{"formula": "stannite InZn₂CuS₄", "xc": "r²SCAN+rVV10", "unit cell volume (Z = 2) [Å³]": 321.8, "volume per atom [Å³]": 20.11}
{"formula": "CsCl-type CoSi", "sg": "Pm-3m", "xc": "DFT-PBEsol", "unit cell volume (2 atoms) [Å³]": 20.84}
{"formula": "Zn₄AuRh₃", "sg": "Pmmm", "xc": "DFT (r2SCAN)", "unit cell volume [Å³]": 110.2, "number of atoms in the cell": 8, "volume per atom [Å³]": 13.77}
{"formula": "Ti₂S", "sg": "P6₃/mmc", "xc": "hybrid DFT (HSE06)", "unit cell volume [Å³]": 94.25, "number of atoms in the cell": 6, "volume per atom [Å³]": 15.71}
{"formula": "ordered TiMnCoSn₀.₅Ge₀.₅", "sg": "P4̄m2", "xc": "hybrid DFT (HSE06)", "unit cell volume [Å³]": 101.6, "number of atoms in the cell": 8}
{"formula": "RbB₃S₅", "sg": "P1", "xc": "AM05", "unit cell volume (Z = 1) [Å³]": 197.4}
{"formula": "Sn₅As₄Se", "sg": "C2/m", "xc": "DFT (r2SCAN)", "unit cell volume (Z = 2) [Å³]": 486.0}
{"formula": "Ga₃InO₆", "sg": "Cm", "xc": "DFT (r2SCAN)", "unit cell volume [Å³]": 227.8, "number of formula units Z": 2, "volume per atom [Å³]": 11.39}